Simulation summary

Crystal, Space group, Method, Enthalpy of mixing ΔH_mix from the Immm end members Ba5Se4Te and Ba5S4Te [meV per atom]
Ba5Se2S2Te, "Immm, #71", r2SCAN, 8.969